Q: What does r2SCAN give for Zn3Ga2Al2 [P-1, no. 2]?
A: The mean Bader basin volume (Zn) is 17.4 Å³, the mean Bader basin volume (Ga) is 19.7 Å³ and the mean Bader basin volume (Al) is 13.4 Å³.

Q: What does r²SCAN+U+rVV10 give for CsBiVCl6 [P312, no. 149]?
A: The mean Bader basin volume (Cs) is 38.9 Å³, the mean Bader basin volume (Bi) is 20.4 Å³, the mean Bader basin volume (V) is 11.5 Å³ and the mean Bader basin volume (Cl) is 33.1 Å³.